Calculated properties

We ran r²SCAN on orthorhombic ZnBeSe₂ (Pna2₁, no. 33) and found that its net moment is 0.00 μB/formula unit.